DFT results

| crystal | space group | case | functional | lowest optical phonon frequency at Γ (imaginary shown as negative) [cm⁻¹] |
|---|---|---|---|---|
| monoclinic Gd2O7Si2 | C2/m | ε_biax = +0.75% in the (100) plane | DFT-HSE06 | 79.15 |